According to r²SCAN, orthorhombic nickel iridium germanide (Ni₃IrGe₂) (Pmc2₁, #26) has a calculated band gap with SOC of 0.00 eV.